DFT results

When electrons in SrZn2WN4 [I-42m] is calculated with HSE06+SOC, the peak thermoelectric power factor per relaxation time at 300 K is 6.9 ×10¹⁰ W/(m K² s), the peak thermoelectric power factor per relaxation time at 600 K is 22 ×10¹⁰ W/(m K² s) and the peak thermoelectric power factor per relaxation time at 900 K is 39 ×10¹⁰ W/(m K² s).
We ran HSE06+SOC on n-type carriers in AgCuZnSnSe4 [I-4, tetragonal] and found that its peak thermoelectric power factor per relaxation time at 300 K is 3.0 ×10¹⁰ W/(m K² s), its peak thermoelectric power factor per relaxation time at 600 K is 10 ×10¹⁰ W/(m K² s) and its peak thermoelectric power factor per relaxation time at 900 K is 20 ×10¹⁰ W/(m K² s).
We ran r2SCAN+SOC on n-type carriers in LaY3O6 [C2, monoclinic] and found that its peak thermoelectric power factor per relaxation time at 300 K is 3.1 ×10¹⁰ W/(m K² s), its peak thermoelectric power factor per relaxation time at 600 K is 7.9 ×10¹⁰ W/(m K² s) and its peak thermoelectric power factor per relaxation time at 900 K is 12 ×10¹⁰ W/(m K² s).
We ran HSE06+SOC on holes in Bi3AsS6 [Cmc21] and found that its peak thermoelectric power factor per relaxation time at 300 K is 20 ×10¹⁰ W/(m K² s), its peak thermoelectric power factor per relaxation time at 600 K is 28 ×10¹⁰ W/(m K² s) and its peak thermoelectric power factor per relaxation time at 900 K is 32 ×10¹⁰ W/(m K² s).
We ran HSE06+SOC on n-type carriers in MgZn2N2 [P-3m1, trigonal] and found that its peak thermoelectric power factor per relaxation time at 300 K is 1.5 ×10¹⁰ W/(m K² s), its peak thermoelectric power factor per relaxation time at 600 K is 4.2 ×10¹⁰ W/(m K² s) and its peak thermoelectric power factor per relaxation time at 900 K is 7.6 ×10¹⁰ W/(m K² s).
When holes in AuGeP [C2] is calculated with HSE06+SOC, the max. power factor/τ (Seebeck magnitude ≥ 100 μV/K, T = 300 K) is 17 ×10¹⁰ W/(m K² s).
We ran r2SCAN+SOC on n-type carriers in pyrochlore bismuth pyrotitanate and found that its peak thermoelectric power factor per relaxation time at 300 K is 18 ×10¹⁰ W/(m K² s), its peak thermoelectric power factor per relaxation time at 600 K is 27 ×10¹⁰ W/(m K² s) and its peak thermoelectric power factor per relaxation time at 900 K is 31 ×10¹⁰ W/(m K² s).
We ran r2SCAN+SOC on p-type transport in Cu2InAlSe2S2 [C2, monoclinic] (remark: The undoped crystal's own electrons and holes change the coefficient by 10 μV/K or more up to 10¹⁸ per cm³ at 900 K, and the second set's often at heavier doping and lower temperature too. Those values hang on the gap, and on giving electrons and holes the same relaxation time. r2SCAN usually makes a gap too narrow. HSE06 gives these bands a gap of 1.71 eV) and found that its peak thermoelectric power factor per relaxation time at 300 K is 19 ×10¹⁰ W/(m K² s), its peak thermoelectric power factor per relaxation time at 600 K is 45 ×10¹⁰ W/(m K² s) and its peak thermoelectric power factor per relaxation time at 900 K is 58 ×10¹⁰ W/(m K² s).